Simulation summary

r2SCAN predicts that CdBiS2Cl (Pnma) has a vibrational free energy (50 K) of 27 meV/atom, a vibrational free energy (100 K) of 21 meV/atom, a vibrational free energy (200 K) of -2 meV/atom, a vibrational free energy (298 K) of -37 meV/atom, a vibrational free energy (600 K) of -186 meV/atom and a vibrational free energy (1000 K) of -444 meV/atom.

r2SCAN gives CsRb3Zn2H8 (P-3m1) an electron mass (in the ab plane) of 0.84 m_e and an electron mass (along c) of 0.63 m_e.

r2SCAN gives Au5Ca6P (Immm) a volume of 23.2 Å³ per atom.

r2SCAN predicts that ZrHf3As4 (P3m1) has a unscreened plasma energy of free electrons of 3.05 eV, a least unscreened plasma energy over polarisations of 2.30 eV, a lowest plasmon of 19.12 eV, a plasmonic quality −ε1/ε2 at 633 nm of 0.15, a sunlight absorbed by an opaque piece of 45 % and a daylight through a 10 nm film of 32 %.

r2SCAN+rVV10 predicts that RhSr2As (Amm2) has a colour CIELAB (L*) of 74, a colour CIELAB (a*) of -2, a colour CIELAB (b*) of 7 and a colour CIELAB (C*) of 7.

r2SCAN+D3(BJ)-ATM gives Zn4Cd4SSe7 (P3m1) a calculated widest gap near the Fermi level of 1.212 eV and a calculated gap between filled and empty levels of 1.212 eV.

r2SCAN+rVV10 predicts that In2LiPS2 (I-4m2) has a density of 3.92 g/cm³, an energy above competing phases of 13 meV/atom and a cohesive energy of 3.62 eV/atom.

r2SCAN+rVV10 gives MnNbS4 (P2/m) a layer net moment of 3.81 μB per formula unit, a layer thickness between outermost nuclei of 2.85 Å, a layer strain when freed of 0.0 %, a layer spacing in the crystal of 5.86 Å and a shortest contact between layers of 3.56 Å.